crystal  symmetry  functional  theoretical energy difference ΔE_g between the smallest direct and fundamental band gaps in TASK [eV]
Li2SrGeS4  I-42m  TASK  0.00
lithium indium disulfide (LiInS₂)  Pna2₁, #33  TASK  0.00